Calculated properties

r2SCAN meta-GGA predicts that Al2 O1 Ti3 (space group #213) has an E_hull of 0.0 meV atom⁻¹, a cohesive energy per atom of 5.30 eV atom⁻¹, a DOS at the Fermi level of 0.37 per eV per atom, an unrenormalized Sommerfeld coefficient γ_0 of 5.28 mJ/(mol K²) and a ρ of 4.35 g/cc.
r2SCAN meta-GGA gives Mg6Pd2Au (space group P42/mnm) an E_hull of 46 meV atom⁻¹, a cohesive energy per atom of 2.91 eV atom⁻¹, a DOS at the Fermi level of 0.28 per eV per atom, an unrenormalized Sommerfeld coefficient γ_0 of 5.94 mJ/(mol K²), a ρ of 5.69 g/cc and a DFT+SOC formation energy of -0.485 eV atom⁻¹.